DFT results

Formula & Space group & Method & Result \\
\hline
TaWSSe3 & Pm & r2SCAN+D3(BJ) & unit cell volume 248.8 Å³; number of atoms in the cell 12 \\
orthorhombic MnPt5 & Cmmm, No. 65 & HSEsol & unit cell volume (Z = 2) 176.7 Å³ \\
triclinic O12TeW3 & P1, No. 1 & r²SCAN & unit cell volume 201.9 Å³; number of atoms in the cell 16; volume per atom 12.62 Å³ \\
cubic BiCu3Se4 & P-43m, No. 215 & LDA & unit cell volume (8 atoms) 176.5 Å³ \\
tetragonal BiLi3S4 & I-42m, No. 121 & r2SCAN+SOC & unit cell volume 358.9 Å³; number of formula units Z 2 \\
cubic BiCu4Pd & F-43m, No. 216 & r²SCAN & unit cell volume (24 atoms) 346.8 Å³ \\
TiWMo2S8 & P3m1 & PBE+D3(BJ) & unit cell volume (Z = 1) 210.2 Å³; volume per atom 17.52 Å³ \\
tetragonal CuInS4Si & I-4, No. 82 & r2SCAN+rVV10 & unit cell volume (Z = 2) 287.7 Å³ \\
tetragonal Al13Ge2Zr5 & I-4, No. 82 & r²SCAN & unit cell volume (80 atoms) 1378 Å³ \\
MgCu3 & P63/mmc & r²SCAN & unit cell volume 103.8 Å³; number of formula units Z 2 \\
hexagonal CdGeYb & P-62m, No. 189 & r²SCAN & unit cell volume 200.2 Å³; number of formula units Z 3 \\
LiFeCoGe & F-43m & r²SCAN & unit cell volume (16 atoms) 185.6 Å³ \\
trigonal AcCe3F8Te2 & P3m1, No. 156 & r2SCAN+U & unit cell volume (14 atoms) 255.5 Å³ \\
hexagonal ordered KZnAs0.5Sb0.5 & P-6m2, No. 187 & LDA & unit cell volume 160.2 Å³; number of atoms in the cell 6 \\
orthorhombic Ni2PtY6 & Immm, No. 71 & r²SCAN & unit cell volume (Z = 4) 862.6 Å³ \\
tetragonal Ba2H4Pt & I4/mmm, No. 139 & mBEEF & unit cell volume (14 atoms) 254.5 Å³ \\